Calculated properties

BiHfTi₂O₈ in P4̄2m, gap: G0W0 by the Bethe-Salpeter equation (on r2SCAN's bands, from G0W0's gap) => theoretical optical gap (first bright exciton, based on the G₀W₀ band gap) 1.17 eV